Computed values

| crystal | symmetry | method | result |
|---|---|---|---|
| monoclinic Cu<sub>2</sub>As<sub>4</sub>S<sub>3</sub>Cl<sub>2</sub> | P2<sub>1</sub>/m | r2SCAN+rVV10 shifted to the HSE06 gap | RI at 589 nm (along b) 2.73; RI at 589 nm (almost normal to the bc plane) 2.85; refractive index at 589 nm at 6° to the c axis 2.91 |
| orthorhombic RbCa<sub>2</sub>GaO<sub>4</sub> | Cmcm | r2SCAN shifted to the HSE06 gap | index of refraction for a-polarized light (589 nm) 1.80; RI at 589 nm (along b) 1.79; refractive index for 589 nm light polarised parallel to the c-axis 1.79 |